Q: What does DFT-HSE06 give for LiUBr6 (space group C2/c)?
A: The calculated smallest valence-to-conduction band separation at the same k-point is 2.97 eV.

Q: What does DFT-PBEsol give for ordered Sr₂Se₀.₅S₂.₅ (space group Cm) (remark: doubtful)?
A: The electron effective mass m* is 0.39 m₀.

Task: estimate the DFT-r2SCAN result for Zr₂AuB₂ (space group Cmmm).
Answer: Re εr at 633 nm wavelength 2.1 and ε2 at 633 nm 11

Q: What does DD-r2SCANH give for TlInCl3 (space group R3)?
A: The calculated bandgap is 3.61 eV.

Task: estimate the DFT-HSE06 result for TlYTe₂ (space group R3̄m).
Answer: electronic part of the relative permittivity (εel) 8.56, optical refractive index 2.93, Δn 0.110, optical reflectivity at photon energies below Eg 0.241 and clamped-ion polarisability 23.3 Å³ per formula unit

Q: What does DFT-r2SCAN give for amorphous Fe-Co-B-Zr (25 at.% Co, 14 at.% B and 5 at.% Zr, balance Fe) (remark: a learned potential made the glass)?
A: The dens. is 7.664 g/cm^3 and the formation energy per atom (E_form) is 0.001 eV atom⁻¹.

Task: estimate the DFT-r2SCAN result for CsCl-type SmZn.
Answer: net magnetisation without the 4f contribution 0.21 μB per formula unit, magnetization μ₀M without 4f moments 0.050 T and percentage spin polarisation at EF without 4f moments 10

Q: What does SCAN give for K₂N₂Cl (space group C2/m) (remark: doubtful: it includes the strain energy of another functional's geometry)?
A: The heat of formation is -1.01 eV atom⁻¹.